r2SCAN+U gives MgMn2Si4O12 (space group C2) a shear modulus of 73.4 GPa, a Young's modulus of 187 GPa, a Poisson ratio of 0.27, a density of 3.52 g/cm³, a hydrostatic bulk modulus of 137 GPa and a universal anisotropy index of 0.16.